BaY2Rh9 (space group R-3m) by r²SCAN → ρλ product along the least favorable axis 13.9 ×10⁻¹⁶ Ω m²
Ti6FePd (space group C2/m, #12) by r²SCAN → ρλ product along the least favorable axis 20.8 ×10⁻¹⁶ Ω m²
Cu2RhBr6 (space group C2/m, #12) by r2SCAN+U+rVV10 → ρλ product along the least favorable axis 542 ×10⁻¹⁶ Ω m², current spin polarisation P -100 %
Ir11Zn6B5 (space group Pmm2, #25) by r²SCAN → ρλ product along the least favorable axis 32.2 ×10⁻¹⁶ Ω m²
Ti5IrZn2 (space group I4/mmm, #139) by r²SCAN → ρλ product along the least favorable axis 36.7 ×10⁻¹⁶ Ω m²
CaPaV2O8 (space group I-4m2) by r²SCAN → ρλ product along the least favorable axis 110 ×10⁻¹⁶ Ω m², current spin polarisation P 100 %
V3NiAl (space group P2_1/m, #11) by r²SCAN → ρλ product along the least favorable axis 70.0 ×10⁻¹⁶ Ω m²
LaNiAgP2 (space group P4/nmm, #129) by r²SCAN → ρλ product along the least favorable axis 31.5 ×10⁻¹⁶ Ω m²
Mg3IrAg2 (space group Cmmm, #65) by r²SCAN → ρλ product along the least favorable axis 15.0 ×10⁻¹⁶ Ω m²
Ti2V3Ru (space group P6_3/mmc, #194) by r²SCAN → ρλ product along the least favorable axis 33.3 ×10⁻¹⁶ Ω m²
Y3Cu2Ge4 (space group C2/m, #12) by r²SCAN → ρλ product along the least favorable axis 38.2 ×10⁻¹⁶ Ω m²
Y2CoZn3 (space group Cm, #8) by r²SCAN → ρλ product along the least favorable axis 38.7 ×10⁻¹⁶ Ω m²
Fe2AlB2 MAB phase by r²SCAN → ρλ product along the least favorable axis 45.7 ×10⁻¹⁶ Ω m², current spin polarisation P 98 %
Zr2GaAl2 (space group Fdd2, #43) by r²SCAN → ρλ product along the least favorable axis 30.5 ×10⁻¹⁶ Ω m²
Cs2HgOH (space group P2_1/m, #11) by r2SCAN+rVV10 → ρλ product along the least favorable axis 221 ×10⁻¹⁶ Ω m²
MgZrZn (space group I4mm, #107) by r²SCAN → ρλ product along the least favorable axis 45.6 ×10⁻¹⁶ Ω m², current spin polarisation P -10 %
ScTi2S4 (space group C2/m, #12) by r²SCAN → ρλ product along the least favorable axis 59.6 ×10⁻¹⁶ Ω m²
ZrTe3 (space group Cmcm, #63) by r2SCAN+rVV10 → ρλ product along the least favorable axis 349 ×10⁻¹⁶ Ω m²
double perovskite Ca2MnReO6 by r2SCAN+U → ρλ product along the least favorable axis 793 ×10⁻¹⁶ Ω m², current spin polarisation P -100 %
Ti5CrIr4 (space group P4/mmm, #123) by r²SCAN → ρλ product along the least favorable axis 62.1 ×10⁻¹⁶ Ω m²
V4Mn5Fe (space group P4/mmm, #123) by r²SCAN → ρλ product along the least favorable axis 35.6 ×10⁻¹⁶ Ω m², current spin polarisation P 16 %
Sr2Pt2Ge (space group Fdd2, #43) by r²SCAN → ρλ product along the least favorable axis 81.3 ×10⁻¹⁶ Ω m²
Pd6AgGe (space group P4/mmm, #123) by r²SCAN → ρλ product along the least favorable axis 12.6 ×10⁻¹⁶ Ω m²
VRh2Pd (space group P4/mmm) by r²SCAN → ρλ product along the least favorable axis 8.82 ×10⁻¹⁶ Ω m²